[hybrid DFT (HSE06)] ilmenite-type MgSnO3 (R-3): net magnetic moment μ = 0.00 μB/atom
[r²SCAN0] SrMn2F6 (P-31m): net magnetic moment μ = 1.11 μB/atom